DFT results

r2SCAN gives Au8Al3 alloyed with Pd at 16 of 32 Au positions a volume change on forming from the elements of -3.14 %, a heat of formation of -0.5322 eV/atom and an energy above competing phases of 0.0359 eV/atom. r2SCAN predicts that tetragonal Cs4O10Pa3 (I4/mmm) has an isochoric heat capacity (50 K) of 110 J/(mol K), an isochoric heat capacity (100 K) of 226 J/(mol K), an isochoric heat capacity (200 K) of 338 J/(mol K), an isochoric heat capacity (298 K) of 377 J/(mol K), an isochoric heat capacity (600 K) of 411 J/(mol K) and an isochoric heat capacity (1000 K) of 420 J/(mol K). PBEsol+DMFT gives tetragonal Al3NiRu4 (P4/mmm) an electronic heat capacity coefficient γ of 16.688 mJ/(mol K²). r²SCAN+rVV10 gives monoclinic Co2HfTe3 (P21/m) an energy above hull of 110 meV/atom, a cohesive energy of 4.46 eV/atom, a states at Fermi level of 0.34 per eV per atom, an unenhanced Sommerfeld coefficient of 4.80 mJ/(mol K²), a density of 7.69 g/cm³ and a formation energy with spin-orbit coupling of -0.423 eV/atom. PBEsol+DMFT predicts that BaMoS3 (Pm-3m) has an electronic heat capacity coefficient γ of 8.295 mJ/(mol K²). r2SCAN predicts that orthorhombic Ba3Pd3Zn2 (Cmcm) has an energy above hull of 34 meV/atom, a cohesive energy of 3.19 eV/atom, a states at Fermi level of 0.42 per eV per atom, an unenhanced Sommerfeld coefficient of 7.84 mJ/(mol K²) and a density of 6.76 g/cm³. r²SCAN+rVV10 gives amorphous As32Se68 (remark: a learned potential made the glass) a vibrational entropy at 300 K of 5.12 k_B per atom and a zero-point energy of 25.7 meV/atom. PBEsol+DMFT gives WV2S6 (C2/m) an electronic heat capacity coefficient γ of 12.006 mJ/(mol K²). PBEsol+DMFT predicts that tetragonal Ga2VZn (I-4m2) has an electronic heat capacity coefficient γ of 6.460 mJ/(mol K²). PBEsol+DMFT predicts that PdAuSn (R3m) has an electronic heat capacity coefficient γ of 2.832 mJ/(mol K²). PBEsol+DMFT gives monoclinic Al2FeSr (P21/m) an electronic heat capacity coefficient γ of 29.300 mJ/(mol K²). r2SCAN predicts that tetragonal Cu2F7Rb2Tl (I4/mmm) has an energy above hull of 45 meV/atom, a cohesive energy of 3.71 eV/atom, a states at Fermi level of 0.16 per eV per atom, an unenhanced Sommerfeld coefficient of 4.4 mJ/(mol K²), a density of 5.70 g/cm³ and a formation energy with spin-orbit coupling of -2.236 eV/atom. PBEsol+DMFT predicts that hexagonal Al3CuNi2Y3 (P-62m) has an electronic heat capacity coefficient γ of 14.571 mJ/(mol K²). r2SCAN predicts that orthorhombic Ca2PtRhSn4 (Amm2) has an energy above hull of 0.0 meV/atom, a cohesive energy of 4.28 eV/atom, a states at Fermi level of 0.36 per eV per atom, an unenhanced Sommerfeld coefficient of 6.80 mJ/(mol K²), a density of 7.83 g/cm³ and a formation energy with spin-orbit coupling of -0.728 eV/atom. r2SCAN gives orthorhombic ScZr2 (Cmcm) an isochoric heat capacity (50 K) of 23.4 J/(mol K), an isochoric heat capacity (100 K) of 52.2 J/(mol K), an isochoric heat capacity (200 K) of 67.8 J/(mol K), an isochoric heat capacity (298 K) of 71.7 J/(mol K), an isochoric heat capacity (600 K) of 74.1 J/(mol K) and an isochoric heat capacity (1000 K) of 74.4 J/(mol K). PBEsol+DMFT predicts that V2W (P-3m1) has an electronic heat capacity coefficient γ of 12.396 mJ/(mol K²).